a-Nb0.6Dy0.4O2.1/4H-SiC by r²SCAN (remark: a learned potential made the glass) → insulator density 5.31 g/cm³, insulator's optical permittivity 3.80
trigonal CSe2Ta2 (space group P-3m1, #164) by r²SCAN+rVV10 → elastic constant (C11) 273 GPa, elastic constant (C12) 52.6 GPa, elastic constant (C13) 18.4 GPa, elastic constant (C33) 73.1 GPa
rhombohedral Ba6N6OOs2 (space group R-3, #148) by r²SCAN → magnetisation 0.071 T, spin polarisation at Fermi level 100 %
triclinic C7H6AgF3N2O2 (space group P-1, #2) by r²SCAN+rVV10 → bulk modulus 20 GPa
V2Cr3 (space group I4/mmm) by MACE-MPA-0 (machine-learned potential) → elastic constant C44 69.40 GPa, Poisson's ratio (Hill average) 0.324, longitudinal speed of sound in a polycrystal 7.331 km/s, transverse speed of sound in a polycrystal 3.740 km/s, elastic Debye temperature 539.3 K
orthorhombic CuKSe3U (space group Cmcm, #63) by r²SCAN+rVV10 → volume 26.0 Å³/atom
Ni2RhSe4 (space group Imma) by r²SCAN → volume 18.2 Å³/atom
MgSc3Pt2 (space group P4/mmm) by HSE06 → bulk modulus 90 GPa
monoclinic S4V3 (space group C2/m, #12) by r²SCAN → nearest neighbours (V–S) 2.38 Å
(100)-oriented tetragonal Al4Ti2Y surface (space group I4/mmm, #139), thickness t = 10.3 Å by PET-OMat-S (machine-learned potential) → surface energy 1.63 J/m2
hexagonal Cu3P (space group P63cm, #185), As_{P} defect, 1 in every 6 substituted by r²SCAN → density of states within about 0.4 eV of the Fermi level 0.138 states/eV per atom
rhombohedral AuMg4Pt3 (space group R-3m, #166) by r²SCAN → unscreened plasma energy of free electrons 7.56 eV, lowest plasmon 14.92 eV, plasmonic quality −ε1/ε2 at 633 nm 0.82, sunlight absorbed by an opaque piece 21 %, daylight through a 10 nm film 28 %, width of hyperbolic range 0.00 eV